Simulation summary

At the HSE06 level, Ir₃Ru₃V₂ (#166) (+5.4% shear deformation between [0001] and [11-20]) shows a theoretical band gap of 0.0 eV. At the r2SCAN+rVV10 with HSE06 band edges level, a hydrogen vacancy (V_H) in C₁₆H₁₃ClO₂S (#2) (2i site at (0.31, 0.93, 0.08), in equilibrium with the host's decomposition products) (remark: further charges may be stable) shows a formation energy with Fermi level in mid gap of 1.27 eV. According to r2SCAN, Fe₂ErSi₂ (#139) (remark: doubtful: the cell isn't fully relaxed) has a density of states within about 0.2 eV of the Fermi level of 0.876 states/eV per atom, a spin polarisation near the Fermi level of -56.20 % and a largest spin moment on one atom of 2.864 μB. According to PBEsol, MgSiAsP (#24) has a hole mass (harmonic mean over directions) of 0.281 m_e, a shear modulus (Hill average) of 29.33 GPa, a Young's modulus (Hill average) of 76.96 GPa, a Poisson's ratio (Hill average) of 0.312 and a longitudinal speed of sound in a polycrystal of 5.989 km/s. At the r2SCAN level, Ba₃Pb₂B₃O₉Br (#20) shows an elastic constant (C44) of 26.1 GPa, an elastic constant (C55) of 29.5 GPa and an elastic constant (C66) of 23.4 GPa. According to r2SCAN shifted to the HSE06 gap, Pt₂As₂O₇ (#227) has a refractive index at long wavelengths of 2.94, an electronic permittivity of 8.63, a refractive index at 589 nm of 3.27, an onset of direct absorption at 1 per μm of 2.28 eV, a theoretical onset above band gap of 0.18 eV and an onset of direct absorption at 10 per μm of 2.44 eV. At the r2SCAN+U level, CoBaO₂ (#152) shows a shear modulus of 31.6 GPa, a Young's modulus of 84.9 GPa, a Poisson ratio of 0.34, a density of 5.63 g/cm³, a hydrostatic bulk modulus of 90.7 GPa and a universal anisotropy index of 0.08. At the HSE06 level, Zn3Mn2Si4O14 (C2/c) shows a sizes of the largest moments within atomic spheres (Mn) of 3.34 μB. At the r2SCAN+U level, Ti(SO3)2 (P21/c) shows an electron mass (normal to the bc plane) of 1.8 m_e, an electron mass (along b) of 2.6 m_e and an electron mass (along c) of 3.8 m_e. At the r2SCAN level, Fe3Pt12Cu (P4/mmm) shows a site moments (Cu) of -0.04 μB. According to PBEsol+DMFT, Nb₅BaO₈ (#83) has a largest lasting moment of a d shell in the paramagnet of 0.085 μB, a largest instantaneous moment of a d shell of 1.540 μB and a mass enhancement of the quasiparticles of 1.105. According to r2SCAN, Pb₂Ga₂Ba₃ (#71) has an interband ε2 (0.5 eV) of 2.6, an interband ε2 (0.75 eV) of 13, an interband ε2 (1 eV) of 16, an interband ε2 (1.25 eV) of 14, an interband ε2 (1.5 eV) of 15 and an interband ε2 (2 eV) of 22.